Calculated properties

Formula & Symmetry & System & Method & Result \\
\hline
Na2PtI6 & R-3 & +3% uniaxial strain along [11-20], other dimensions held & PET-OMat-S+D3(BJ) (machine-learned potential) & minimum optical phonon frequency ω$_{min}$ at the Γ point (imaginary modes negative) 37.65 1/cm \\
AlCuSe$_{2}$ & P3m1, trigonal & - & GGA-PBEsol & minimum optical phonon frequency ω$_{min}$ at the Γ point (imaginary modes negative) 43.73 1/cm \\
Pb$_{2}$Hg$_{3}$Cs$_{2}$S$_{8}$ & P$\bar{1}$, triclinic & - & MACE-MPA-0 (machine-learned potential) & minimum optical phonon frequency ω$_{min}$ at the Γ point (imaginary modes negative) 21.60 1/cm \\
Co$_{2}$ZrP$_{2}$ & P$\bar{3}$m1, trigonal & - & MACE-MPA-0 (machine-learned potential) & minimum optical phonon frequency ω$_{min}$ at the Γ point (imaginary modes negative) 147.7 1/cm \\
PbLaS2F & P4/nmm & on the lattice of BaLaS2F & r²SCAN & minimum optical phonon frequency ω$_{min}$ at the Γ point (imaginary modes negative) -67.94 1/cm \\
MgScGa2 & P4/mmm & - & AM05 & minimum optical phonon frequency ω$_{min}$ at the Γ point (imaginary modes negative) 98.48 1/cm \\
NiCuIn4 & P4/mmm & - & GGA-PBEsol & minimum optical phonon frequency ω$_{min}$ at the Γ point (imaginary modes negative) 74.49 1/cm; ρ$_{ph}$(300 K) in the ab plane 4.918 μΩ·cm; phonon contribution to the c-axis resistivity at 300 K 5.519 μΩ·cm; electron-phonon coupling constant λ 0.259; electron MFP at 300 K 19.80 nm \\
Ir3Zn & P4/mmm & - & vdW-DF-cx & minimum optical phonon frequency ω$_{min}$ at the Γ point (imaginary modes negative) 104.1 1/cm \\
VZrSe$_{2}$Te$_{2}$ & P2/m, monoclinic & - & r²SCAN+rVV10 & minimum optical phonon frequency ω$_{min}$ at the Γ point (imaginary modes negative) 81.26 1/cm \\
ClF & P2$_{1}$/c, monoclinic & at 4.5 GPa & DFT-LDA & minimum optical phonon frequency ω$_{min}$ at the Γ point (imaginary modes negative) 80.24 1/cm \\
AlNi$_{4}$Y & Cmmm, orthorhombic & - & r²SCAN & minimum optical phonon frequency ω$_{min}$ at the Γ point (imaginary modes negative) 116.3 1/cm \\
SnPb5S2Te4 & Cm & - & PET-OMAD-S (machine-learned potential) & minimum optical phonon frequency ω$_{min}$ at the Γ point (imaginary modes negative) -25.56 1/cm \\
PtMn$_{2}$W & P4/mmm, tetragonal & +1.6% uniaxial strain along [110] & PET-OMat-S (machine-learned potential) & minimum optical phonon frequency ω$_{min}$ at the Γ point (imaginary modes negative) 102.8 1/cm \\
rutile ZnF$_{2}$ & - & - & GGA-PBEsol & minimum optical phonon frequency ω$_{min}$ at the Γ point (imaginary modes negative) 56.45 1/cm; Tr(κ$_{L}$)/3 at 300 K 7.493 W/(m·K); in-plane (⊥ c) lattice thermal conductivity at 300 K 6.590 W/(m·K); c-axis lattice thermal conductivity at 300 K 9.300 W/(m·K); isotropic average of the lattice thermal conductivity tensor at 300 K in the absence of isotopic disorder 7.567 W/(m·K) \\
CdPb$_{4}$STe$_{4}$ & R$\bar{3}$m, rhombohedral & -0.8% biaxial strain in the (0001) plane & PET-OMAD-S (machine-learned potential) & minimum optical phonon frequency ω$_{min}$ at the Γ point (imaginary modes negative) 31.19 1/cm \\
Hf2SnSe4Te2 & P3m1 & - & rVV10 & minimum optical phonon frequency ω$_{min}$ at the Γ point (imaginary modes negative) 13.95 1/cm \\
Nb$_{4}$Ti & R$\bar{3}$m, rhombohedral & - & r²SCAN & minimum optical phonon frequency ω$_{min}$ at the Γ point (imaginary modes negative) 122.9 1/cm \\
ordered Mo$_{0.75}$W$_{0.25}$N & P$\bar{6}$m2, hexagonal & +0.8% uniaxial strain along [11-20] & r²SCAN & minimum optical phonon frequency ω$_{min}$ at the Γ point (imaginary modes negative) 116.8 1/cm \\
Ru$_{2}$NbTi & Cmcm, orthorhombic & - & PET-OMat-S (machine-learned potential) & minimum optical phonon frequency ω$_{min}$ at the Γ point (imaginary modes negative) 118.7 1/cm \\
InB$_{3}$PSb$_{3}$ & Pmm2, orthorhombic & - & HSE & minimum optical phonon frequency ω$_{min}$ at the Γ point (imaginary modes negative) 25.72 1/cm \\
Sc8Zr2LiZn & I4/mmm & - & r²SCAN & minimum optical phonon frequency ω$_{min}$ at the Γ point (imaginary modes negative) 78.04 1/cm \\
YLuO$_{3}$ & P2$_{1}$/m, monoclinic & - & HSE & minimum optical phonon frequency ω$_{min}$ at the Γ point (imaginary modes negative) 105.8 1/cm \\
Au$_{2}$SrBa$_{4}$S$_{7}$O & Cm, monoclinic & +1.5% biaxial strain in the (100) plane & r²SCAN & minimum optical phonon frequency ω$_{min}$ at the Γ point (imaginary modes negative) 40.39 1/cm \\
AlIn$_{2}$BAs$_{4}$ & Amm2, orthorhombic & +2.25% biaxial strain in the (001) plane, other dimensions held & MACE-MPA-0+D3(BJ) (machine-learned potential) & minimum optical phonon frequency ω$_{min}$ at the Γ point (imaginary modes negative) 53.74 1/cm \\